O3 V2 (Ibca, #73)
functional: r2SCAN+U (on a learned potential's structures, which DFT didn't relax again where its forces were small, with any size correction from that potential's own relaxations)
remark: here with no correction for the supercell's size
migration barrier for O by vacancies in all three directions: 1.08 eV